Computed values

rMS-RPBEl run on cubic MoSrO3 in #221 finished: volume of the unit cell (5 atoms) = 64.22 Å³
MS-PBEl run on Heusler Co2FeGe in #225 finished: volume of the unit cell (16 atoms) = 185.7 Å³, volume per atom = 11.60 Å³
DFT (r2SCAN) run on K6AgPt2(HSO3)(SO3)3Cl4 in P1 finished: volume of the unit cell (Z = 1) = 559.2 Å³, volume per atom = 18.64 Å³
mBEEF run on HfRu2Ge2 in #139 finished: volume of the unit cell = 160.4 Å³, number of atoms in the cell = 10
HSE06+D3 run on H2As2ZrO6 in #164 finished: volume of the unit cell (Z = 1) = 153.5 Å³
DFT (r2SCAN) run on fluorite-type MgF2 in #225 finished: volume of the unit cell (12 atoms) = 117.9 Å³
DFT-PBEsol run on In8PdNi3 in #221 finished: volume of the unit cell (12 atoms) = 237.0 Å³, volume per atom = 19.75 Å³
SCAN run on Lu2CN2O2 in #194 finished: volume of the unit cell (14 atoms) = 182.0 Å³
DFT-PBEsol run on SnGa6 in #125 finished: volume of the unit cell (14 atoms) = 270.9 Å³
DFT (r2SCAN) run on NbTaO3F3 in #160 finished: volume of the unit cell (hexagonal axes) = 374.6 Å³, number of atoms in the cell = 24
r2SCAN+rVV10 run on SmAlSF4 in P63/mmc finished: volume of the unit cell (14 atoms) = 225.0 Å³, volume per atom = 16.07 Å³
DFT (r2SCAN) run on Lu2YLaO6 in #123 finished: volume of the unit cell (10 atoms) = 148.5 Å³, volume per atom = 14.85 Å³
MACE-MPA-0 (machine-learned potential) run on GaFe2Mn in #139 finished: volume of the unit cell (Z = 2) = 95.38 Å³, volume per atom = 11.92 Å³
DFT (r2SCAN) run on PtBaK2O4 in #119 finished: volume of the unit cell (16 atoms) = 277.8 Å³
DFT-PBEsol run on Ag2KRbSe2 in #164 finished: volume of the unit cell (6 atoms) = 166.4 Å³
r2SCAN+rVV10 run on SnNaI3 in #161 finished: volume of the unit cell (hexagonal axes) = 1172 Å³, number of atoms in the cell = 30
DFT (LDA) run on Na2Li2AsBr in R3m finished: volume of the unit cell (hexagonal axes) = 429.6 Å³, number of formula units Z = 3
rigid-ion Morse (force field) run on LiNbO3-type MgSiO3 finished: volume of the unit cell (hexagonal axes) = 266.9 Å³, number of atoms in the cell = 30
DFT-PBEsol run on ZrPd2Ga in Fm-3m finished: volume of the unit cell (Z = 4) = 258.4 Å³
DFT-PBE run on Ru2TaMg in #225 finished: volume of the unit cell (Z = 4) = 245.4 Å³
hybrid DFT (HSE06) run on Hf2Te in C2/m finished: volume of the unit cell = 577.9 Å³, number of atoms in the cell = 24
DFT-PBEsol run on CdSrF4 in #166 finished: volume of the unit cell (hexagonal axes) = 260.1 Å³, number of formula units Z = 3
DFT (r2SCAN) run on ZrNiGa2 in Cmcm finished: volume of the unit cell = 244.5 Å³, number of formula units Z = 4
DFT (LDA) run on α-quartz GeO2 in P3121 finished: volume of the unit cell = 116.2 Å³, number of atoms in the cell = 9